{"formula": "Co2MoSi", "sg": "P4/mmm", "xc": "DFT (r2SCAN)", "mean imaginary part of the interband dielectric function from 800 to 2500 nm": 22}
{"formula": "Al₂Ga₂N₃P", "sg": "Cm", "xc": "DFT (PBEsol)", "atomic volume [Å3/atom]": 12.9}
{"formula": "SrYCuS₃", "sg": "Pnma", "case": "at a temperature of 300 K", "xc": "DFT (r2SCAN)", "median phonon group velocity (heat-carrying modes, κ_max direction) [km s⁻¹]": 1.9, "median τph (heat carriers, highest-κ direction) [ps]": 7.7}
{"formula": "BiGaTe", "sg": "Cm", "xc": "r2SCAN and r2SCAN+rVV10", "remark": "signs depend on the cell's orientation", "EO coefficient r11 [pm/V]": 5.38, "EO coefficient r31 [pm/V]": 2.26, "EO coefficient r13 [pm/V]": 1.82, "EO coefficient r62 [pm/V]": -1.63, "EO coefficient r51 [pm/V]": 1.38, "EO coefficient r23 [pm/V]": 1.35}
{"formula": "C₁₈H₂₄CuN₆O₁₀", "sg": "P-1", "xc": "r2SCAN+rVV10", "depth of the other spin channel's band edge below the valence band maximum [eV]": 0.47, "opposite-spin conduction band edge above the CBM [eV]": 1.36}
{"formula": "ZrTaPt4", "sg": "C2/m", "xc": "DFT (r2SCAN)", "Vzz(Zr) [×10²¹ V/m²]": -1.43, "ηQ(Zr)": 0.30, "Zr quadrupolar coupling constant CQ (absolute value) [MHz]": 6.08, "highest nuclear quadrupole resonance frequency of zirconium [MHz]": 1.79, "Vzz(Ta) [×10²¹ V/m²]": 2.13}
{"formula": "Rh2O3(II)-type gallium oxide", "case": "chromium-for-gallium substitution (CrGa)", "xc": "r2SCAN with HSE06 band edges", "no. of unpaired electrons for defect charge +3": 0.00, "no. of unpaired electrons for defect charge +2": 1, "no. of unpaired electrons for defect charge +1": 2, "no. of unpaired electrons for defect charge 0": 3}
{"formula": "HfTiN", "sg": "P3m1", "xc": "DFT (r2SCAN)", "D(EF) [per eV per atom]": 0.84}
{"formula": "Sb₆O₇(SO₄)₂", "sg": "Ccc2", "xc": "DFT (r2SCAN)", "remark": "signs depend on the cell's orientation", "piezoelectric coefficient e15 [C m⁻²]": -0.38, "piezoelectric coefficient e24 [C m⁻²]": -0.83, "piezoelectric coefficient e31 [C m⁻²]": -0.54, "piezoelectric coefficient e32 [C m⁻²]": -1.11, "piezoelectric coefficient e33 [C m⁻²]": -1.44}
{"formula": "BaCo₂(PO₄)₂", "sg": "R-3", "case": "(0001) slab, top layer Co, then 3 O", "xc": "r2SCAN+U", "outward shift δz of outer Co atoms with respect to mid-slab [Å]": -0.66}
{"formula": "YPd₂Tl₃", "sg": "P6/mmm", "xc": "DFT (PBEsol)", "atomic volume [Å3/atom]": 22.2}
{"formula": "Nb₄VSi₃", "sg": "I4/mcm", "xc": "DFT (r2SCAN)", "formation enthalpy [eV per atom]": -0.71}